First-principles data

When Sc₄GeC₂Bi (space group P6̄m2, no. 187) is calculated with r2SCAN, the D(E_F) is 0.33 per eV per atom.
We ran r2SCAN on YRh2Sn (space group I4/mmm) and found that its D(E_F) is 0.34 per eV per atom.
When Pr12Re5C15 (space group P-62m) is calculated with r2SCAN, the D(E_F) is 0.21 per eV per atom.
When NiMnSe2 (space group P4/mmm) is calculated with r2SCAN+rVV10, the D(E_F) is 0.11 per eV per atom.
We ran r2SCAN on MnAu₈Al₂ (space group P1̄, no. 2) and found that its D(E_F) is 0.26 per eV per atom.
We ran r2SCAN on MnNi12Cu3 (space group P4/mmm) and found that its D(E_F) is 0.76 per eV per atom.
When Sc₃MgC₄ (space group Immm, no. 71) is calculated with r2SCAN, the D(E_F) is 0.24 per eV per atom.
When SrMgCu (space group C2/m, no. 12) is calculated with r2SCAN, the D(E_F) is 0.66 per eV per atom.